Within r²SCAN, Be1 Se2 Zn1 (space group P-4m2) (300 K) is found to have a lattice component of thermal conductivity (κ<sub>l</sub>) of 22 W/m-K, a phonon thermal conductivity of the isotopically pure crystal of 25 W/m-K, a lattice thermal conductivity at a grain size of 100 nm of 11 W/m-K, a lattice thermal diffusivity of 12 mm²/s, an isochoric heat capacity Cv of 1.84 MJ/(m³ K) and a heat-capacity-weighted anharmonic linewidth (% of frequency) of 0.58.
Ag5 Sr1 (space group F-43m) (external pressure of 0.5 GPa) was studied in HISS, where its computed band gap equals 0.00 eV.
Within r²SCAN with HSE06 band edges, nitrogen replacing oxygen (N<sub>O</sub>) in B6 O13 Zn4 (space group I-43m) (2a site at x = 0, y = 0, z = 0, growth conditions giving the lowest defect formation energy) is found to have a formation energy for E<sub>F</sub> in the middle of the band gap of 1.38 eV.
Within r²SCAN, a (01-12)-oriented Co2 Ir3 surface (space group R-3m) (half a plane of Ir termination above Co, Ir and Ir) is found to have a surface energy γ of 2.57 J/m².
Within r²SCAN+rVV10 with HSE06 band edges, Fm-3m LaH2(111) on P41212 TeO2(110) (remark: this method failed a lab check: a barrier's change between two metals on one substrate) is found to have an n-type barrier height of 0.976 eV and a p-type barrier height of 3.15 eV.
Within r²SCAN, Al4 As1 Ga1 Sb4 (space group Imm2) is found to have an enthalpy of formation of -0.29 eV/atom.
Fe1 Mn2 Sn3 (space group Cmmm) was studied in DFT-LDA, where its enthalpy of formation equals -0.03 eV/atom.
Ir2 Ru1 Si2 (space group P-3m1) was studied in vdW-DF-C09 (remark: doubtful: it includes the strain energy of another functional's geometry), where its enthalpy of formation equals -0.50 eV/atom.
As1 Br4 K1 (space group C2/c) was studied in r²SCAN+rVV10, where its formation energy relative to the convex hull equals 33 meV/atom, its energy of cohesion equals 2.61 eV/atom and its theoretical density equals 3.73 g/cm3.
Within r²SCAN+rVV10 with HSE06 band edges, a cubic RuSi (110)/trigonal Si<sub>3</sub>N<sub>4</sub> (10-10) junction is found to have a VBM of RuSi relative to Si<sub>3</sub>N<sub>4</sub> of 2.16 eV and a CBM of RuSi relative to Si<sub>3</sub>N<sub>4</sub> of -3.28 eV.
Within revPBE+D3, half-Heusler HfNiSn (space group F-43m) is found to have a K<sub>0</sub> of 138 GPa.
Within r²SCAN with the coupling to phonons, Al3 Cu1 (space group P4/mmm) is found to have a r2SCAN Sommerfeld coefficient of 3.56 mJ/(mol K²).
Ag1 Cs3 (space group Cmcm) (spin polarization neglected) was studied in r²SCAN, where its enthalpy of formation equals 0.04 eV/atom.
Within HSE, Br6 K1 Na1 Nb1 (space group P-31c) is found to have a size of the largest magnetic moment inside any niobium atomic sphere of 0.70 μB.
Within r²SCAN, half-Heusler ScPtSb (space group F-43m) (remark: without LO-TO splitting) is found to have an ω<sub>max</sub>(Γ) of 228 cm^-1.
Within r²SCAN+rVV10, AgCu(NH<sub>3</sub>)<sub>4</sub>(SCN)<sub>3</sub> (space group C2/m) is found to have an enthalpy of formation of -0.18 eV/atom.
Within r²SCAN shifted to the HSE06 gap, Si (space group Imma) is found to have a n<sub>a</sub>(589 nm) of 3.87, a refractive index at 589 nm for light polarized along b of 4.05 and a refractive index for 589 nm light polarised parallel to the c-axis of 3.90. When Si (Fd-3m) is measured, the refractive index is 3.5 (mid-infrared) and the refractive index is 3.42 (infrared).
Within r²SCAN, Ge1 S6 Si2 (space group C2/c) is found to have an elastic constant C<sub>44</sub> of 19.7 GPa, an elastic constant C<sub>55</sub> of 24.2 GPa, an elastic constant C<sub>66</sub> of 40.4 GPa, an elastic constant C<sub>15</sub> of 10.4 GPa, an elastic constant C<sub>25</sub> of 7.5 GPa and an elastic constant C<sub>35</sub> of -3.2 GPa.
Au6 La5 Sr1 (space group Cmmm) was studied in r²SCAN, where its mean atoms-in-molecules (AIM) basin volume for Sr equals 19.2 Å³, its mean atoms-in-molecules (AIM) basin volume for La equals 22.8 Å³ and its mean atoms-in-molecules (AIM) basin volume for Au equals 31.7 Å³.
Within r²SCAN and r²SCAN+rVV10, As1 Ge3 P2 (space group C2/m) is found to have an electronic contribution to the dielectric constant of 11.5, an ε<sub>0</sub> − ε<sub>∞</sub> of 0.94, a n of 3.39, an optical anisotropy Δn of 0.243, a reflectance R (hν < E<sub>g</sub>) of 0.296 and an electronic polarizability of 24.8 Å³ per formula unit.
Within HSE, a (110)-oriented Ag1 Cr4 In1 Se8 surface (space group F-43m) (Cr termination above 2 Se, from the bulk band edges) is found to have a surface electron affinity of 4.88 eV.
Within r²SCAN+U, Ba1 Cu1 O8 Se2 (space group P-1) is found to have a spin splitting between the valence band edges of 0.25 eV and an opposite-spin CBM relative to the overall CBM of 1.43 eV.
Within r²SCAN, Ag6 In3 Zn1 (space group P2<sub>1</sub>/m) is found to have an Ag 4d PDOS at E<sub>F</sub> (states/eV/Ag atom) of 0.044, a Zn 3d PDOS at E<sub>F</sub> (states/eV/Zn atom) of 0.005, an In 5s PDOS at E<sub>F</sub> (states/eV/In atom) of 0.10 and an In 5p PDOS at E<sub>F</sub> (states/eV/In atom) of 0.40.
BaPtGa2 (space group Cmcm) was studied in r²SCAN, where its ρ × λ (worst axis) equals 27.4 ×10⁻¹⁶ Ω m².